Simulation summary

Fe2YSrO5 (space group P4/mmm); DFT (r2SCAN); unit-cell volume: 110.2 Å³; number of formula units Z: 1